DFT results

Compound; Space group; Case; Method; Result
B20 RuGe(111); -; terminated by Ru over 3 Ge, from the bulk band edges; DFT (r2SCAN); surface ionization potential 4.6 eV
scheelite-type CaSeO₄; -; -; DFT (r2SCAN); magnetic moment per atom 0.0 μ_B/atom
W1 Zr2; C2/m; constrained to the Ti₂W lattice; DFT (r2SCAN); lowest zone-center optical phonon frequency (negative if imaginary) 89.37 cm^-1
Au1 Cr1 Mn2 N1; P4/mmm; -; PET-OMat-S (machine-learned potential); "second-order elastic constant C44 66.89 GPa; polycrystalline Poisson's ratio ν (Hill average) 0.281; longitudinal wave velocity of the polycrystalline aggregate 4.805 km s⁻¹; S-wave velocity of the polycrystalline material 2.653 km s⁻¹; Θ_D (elastic) 379.3 K"